Computed values

r²SCAN run on CaCl2-type platinum dioxide finished: net magnetic moment μ = 0.0 μB per atom
r²SCAN run on CaC2-type strontium carbide finished: net magnetic moment μ = 0.0 μB per atom
r2SCAN+rVV10 run on SrRhSi [P4/nmm, No. 129] finished: net magnetic moment μ = 0.0 μB per atom
r2SCAN0 run on CdCl2-type nickel chloride, sheet, 3L finished: net magnetic moment μ = 0.7 μB per atom
r2SCAN+rVV10 run on cesium zirconate [Cmcm, No. 63] finished: net magnetic moment μ = 0.0 μB per atom
r²SCAN run on La4Al5Si3H4 [P1, No. 1] finished: net magnetic moment μ = 0.0 μB per atom
r²SCAN run on Li5InO4 [Fmmm] finished: net magnetic moment μ = 0.0 μB per atom
r²SCAN run on UPtAs [P6_3/mmc, No. 194] finished: net magnetic moment μ = 1.0 μB per atom